| Formula | Space group | Method | Unit cell volume [Å³] | Number of atoms in the cell |
|---|---|---|---|---|
| GaInCu2Se2Te2 | C2, monoclinic | r2SCAN meta-GGA | 415.2 | 16 |